Simulation summary

formula, symmetry, theory, result
C11b tungsten disilicide, -, PET-OMAD-S (machine-learned potential), cell volume V (6 atoms) 80.26 Å³
Ba₃Pd₂Au₃, Cmcm, r2SCAN meta-GGA, volume of the unit cell (Z = 4) 929.3 Å³
Li₄BaMgSi₂, Pmm2, r2SCAN meta-GGA, volume of the conventional unit cell (8 atoms) 168.8 Å³; volume per atom 21.10 Å³
NpTe₂, Immm, r2SCAN meta-GGA, volume of the conventional unit cell (12 atoms) 384.6 Å³
K₂AcScSe₄, P2/m, r2SCAN+SOC, cell volume V (8 atoms) 244.3 Å³
Be₂HgZnSeTe₃, Pmm2, DFT-LDA, unit cell volume 192.8 Å³; number of atoms in the cell 8
GdAuTe₂, P3m1, r2SCAN meta-GGA, cell volume V 124.9 Å³; number of formula units Z 1; volume per atom 31.23 Å³
CsKSe, P4₂/mmc, PET-OMat-S (machine-learned potential), volume of the unit cell (Z = 2) 275.3 Å³
La₂Co₄AsP₃, Amm2, MACE-MPA-0 (machine-learned potential), conventional cell volume 326.2 Å³; number of formula units Z 2
CaNpO4, R-3m, DFT (PBE), unit-cell volume (hexagonal axes) 230.8 Å³; number of atoms in the cell 18
TiNi3Pt, Cm, EAM (force field), cell volume 126.1 Å³; number of formula units Z 2
Zr3Al, Pm-3n, DFT (PBEsol), unit cell volume 164.6 Å³; number of formula units Z 2; volume per atom 20.57 Å³